Computed values

Formula, Symmetry, Case, Method, Remark, Result
GaIn₆Ca, "P4/mmm, no. 123", -, r²SCAN, -, "intraband plasma frequency 6.84 eV; Fermi-surface rms average of vF 10.4 ×10⁵ m/s; ρλ 11.4 ×10⁻¹⁶ Ω m²; smallest principal plasma frequency 6.49 eV; ωp,max 7.50 eV; ρλ product along the best axis 9.76 ×10⁻¹⁶ Ω m²"
AlSiS, "R-3m, no. 166", -, r²SCAN+rVV10, -, mean vibrational wavenumber of the Al sublattice 296 cm-1; mean vibrational wavenumber of the Si sublattice 344 cm-1; mean vibrational wavenumber of the S sublattice 246 cm-1
Ca₂O₂Cl₃, "C2/m, no. 12", -, r²SCAN, -, electronic DOS in a window of about ±0.4 eV centered on the Fermi energy 0.391 states/eV per atom
Sn₂NiF₆, "C2/c, no. 15", -, r²SCAN+U, -, 2p-projected electron count per F site in the occupied bands 5.6; mean energy of the filled fluorine 2p states measured from the valence band edge -4.04 eV
PdMoTi₃, "Cmcm, no. 63", -, r²SCAN, -, mean atoms-in-molecules (AIM) basin volume for Ti 11.9 Å3; mean atoms-in-molecules (AIM) basin volume for Mo 21.3 Å3; mean atoms-in-molecules (AIM) basin volume for Pd 21.4 Å3
NpSbTe₄, "C2/m, no. 12", Mössbauer signal from 121Sb nuclei, r²SCAN+rVV10, -, Sb IS vs. InSb -4.10 mm/s; quadrupole coupling eQV_zz at the Sb site -2.25 mm/s; Vzz(Sb) 5.12 ×10²¹ V/m²; (Vxx − Vyy)/Vzz at the Sb site 0.13
InTiSc₂O₆, "R3, no. 146", -, DFT-LDA, -, electronic DOS in a window of about ±0.2 eV centered on the Fermi energy 0.451 states/eV per atom; spin polarisation in the vicinity of the Fermi level 81.73 %; maximum atom-resolved spin moment 0.799 Bohr magnetons
C40 NbSi₂, "P6₂22, no. 180", dilute Y impurity, r²SCAN, it replaces Nb, solution energy at the solubility limit 2.28 eV; solute relaxation volume 11.7 Å³ per solute atom; maximum binding energy between the solute and a neighbouring vacancy 0.61 eV